{"compound": "C6H4Ag2N4", "space_group": "P21/c", "method": "r2SCAN+rVV10", "electron band mass [m0]": 1.70}
{"compound": "BiSeBr", "space_group": "P3m1", "system": "two-dimensional structure, 4-layer-thick film", "method": "LDA", "electron band mass [m0]": 0.41}
{"compound": "AgInTeS", "space_group": "Cc", "method": "r2SCAN+rVV10", "electron band mass [m0]": 0.11}
{"compound": "C12H16BN6NaS3", "space_group": "P-1", "method": "r2SCAN+rVV10", "electron band mass [m0]": 4.50}
{"compound": "CuGa3P2Se2", "space_group": "P-4m2", "method": "r2SCAN", "electron band mass [m0]": 0.11}
{"compound": "K3V2Br2F5", "space_group": "I4/mmm", "method": "r2SCAN+U", "electron band mass [m0]": 1.30}
{"compound": "ZnMn3Nb2O9", "space_group": "P3c1", "method": "r2SCAN+U", "electron band mass [m0]": 0.84}
{"compound": "Ba3SrCa2S6", "space_group": "C2/m", "method": "r2SCAN+rVV10", "electron band mass [m0]": 0.44}
{"compound": "Ra3P2S8", "space_group": "P-3m1", "method": "r2SCAN+rVV10", "electron band mass [m0]": 0.50}
{"compound": "CaPb4Se4S", "space_group": "I4/m", "method": "r2SCAN", "electron band mass [m0]": 0.25}
{"compound": "RbPbRhF6", "space_group": "F-43m", "method": "WC", "electron band mass [m0]": 0.69}
{"compound": "MgZnSe2", "space_group": "Pna21", "method": "GAM", "electron band mass [m0]": 0.16}